Simulation summary

1. yttrium arsenide (Y₃As₂) (space group R3̄m, rhombohedral): HSE06 hybrid DFT cell volume V (hexagonal axes) 418.2 Å³, number of formula units Z 3
2. i-MAX Y₂Mo₄Al₃C₃ (space group C2/c, monoclinic): r2SCAN meta-GGA cell volume V (Z = 4) 721.9 Å³, volume per atom 15.04 Å³
3. Y₂TaPO₈ (space group Cm, monoclinic): MACE-MPA-0 (machine-learned potential) cell volume V (Z = 2) 286.1 Å³
4. As₂GeO₅ (space group Cmc2₁, orthorhombic): SG4 cell volume V 458.9 Å³, number of atoms in the cell 32
5. strontium gallium ruthenium oxide (SrGaRuO₅) (space group C2/c, monoclinic): r2SCAN meta-GGA cell volume V (Z = 4) 413.4 Å³
6. tungsten molybdenum sulfide (WMoS₄) (space group P6̄m2, hexagonal): optB88-vdW cell volume V 110.4 Å³, number of formula units Z 1, volume per atom 18.41 Å³
7. intermetallic Pt₂In₃Ga (space group Pn3̄m, cubic): GGA-PBEsol cell volume V 245.9 Å³, number of formula units Z 2
8. α-GeSe: DFT-LDA cell volume V 172.0 Å³, number of formula units Z 4, volume per atom 21.51 Å³
9. Sc₆Bi₂PS₃ (space group C2/m, monoclinic): HSE06 hybrid DFT cell volume V (Z = 2) 497.5 Å³
10. BaRhO₆I (space group P312, trigonal): r2SCAN+D3(BJ) cell volume V 136.4 Å³, number of atoms in the cell 9, volume per atom 15.16 Å³
11. FeIrPdMn (space group I-4m2): PET-OMat-S (machine-learned potential) cell volume V (8 atoms) 110.0 Å³
12. TaSn₂S₂Se₄ (space group Cm, monoclinic): rVV10 cell volume V 469.6 Å³, number of formula units Z 2